When La2Mg4RhAu (space group Amm2) is calculated with r²SCAN, the elastic modulus c11 is 74.2 GPa, the elastic modulus c12 is 49.1 GPa, the elastic modulus c13 is 33.4 GPa, the elastic modulus c22 is 72.0 GPa, the elastic modulus c23 is 35.3 GPa and the elastic modulus c33 is 101 GPa. We ran r²SCAN on SbO(AsO4) (space group P2_12_12_1, No. 19) and found that its elastic modulus c44 is 57.0 GPa, its elastic modulus c55 is 67.2 GPa and its elastic modulus c66 is 68.8 GPa.